According to r²SCAN, Gd2O9W2 (space group #14) has a bulk modulus of 132 GPa.

According to r2SCAN+rVV10, Ta4N5(001) [I4/m] deposited on AlN(10-10) [P63mc] has a minimum atom–atom distance between film and substrate of 1.89 Å and a dipole-induced potential shift at the interface of -0.542 eV.

According to r2SCAN+U+rVV10 shifted to the HSE06 gap, Br8KPb2Ti (space group #2) has a calculated absorption onset relative to the band gap of 0.22 eV, a direct absorption onset at α = 10 μm⁻¹ of 4.03 eV, an absorption coefficient at 589 nm from direct transitions of 0.00 per μm and a limiting efficiency of a 0.5-micrometre-thick solar cell based on the direct absorption spectrum of 4.1 %.

According to r2SCAN+rVV10, I4/mmm Bi2O2Se(101) on Imma Zn2SnO4(001) [spinel (100)] has a work per unit area to separate the interface into two free surfaces of 1.09 J/m^2, a minimum atom–atom distance between film and substrate of 1.88 Å and a dipole-induced potential shift at the interface of -0.61 eV.

At the r2SCAN+U+rVV10 level, CrF6Sn2 (space group #2) shows an E_exfol of 20.6 meV Å⁻², an E_exfoliation of 56 meV per atom and a single-layer ionisation potential of 4.44 eV.

At the r2SCAN+rVV10 with HSE06 band edges level, In vacancy in InTe (space group R-3m) (in the growth that favours it most) (remark: further charges may be stable) shows an E_form at the VBM (q = 0) of 1.03 eV, an E_form at the VBM (q = -1) of 1.06 eV, an E_form at the VBM (q = -2) of 2.18 eV and an E_form at the VBM (q = -3) of 3.37 eV.

At the r²SCAN level, C3Mg2 (space group #12) shows a cell volume per atom of 10.8 Å³/atom.

At the r2SCAN+rVV10 shifted to the HSE06 gap level, C12H10FN3O (space group P21) shows a direct absorption onset at α = 1 μm⁻¹ of 3.03 eV, a calculated absorption onset relative to the band gap of 0.11 eV, a direct absorption onset at α = 10 μm⁻¹ of 3.03 eV and an absorption coefficient at 589 nm from direct transitions of 0.00 per μm.

According to a learned potential, non-crystalline Al16Si14.5Y6.7O62.9 has a density of 3.075 g/cm3, a total atomic number density of 75.993 atoms/nm³ and an average coordination number of the cations of 4.610.

At the G0W0 with spin-orbit coupling level, SSeTl2 (space group #69) shows a calculated electronic band gap of 0.91 eV.

At the DD-RSH-CAM level, GaO4V (space group #63) (uniaxially strained by +0.75% along [100]) shows a calculated electronic band gap of 6.32 eV.

According to r2SCAN + SOC, electron transport in CuLaO8W2 (space group #2) has a S at carrier concentration 1e+18 cm⁻³ and T = 600 K of -708 uV/K, a S at carrier concentration 1e+19 cm⁻³ and T = 600 K of -510 uV/K, a S at carrier concentration 1e+20 cm⁻³ and T = 600 K of -313 uV/K and a S at carrier concentration 1e+21 cm⁻³ and T = 600 K of -127 uV/K.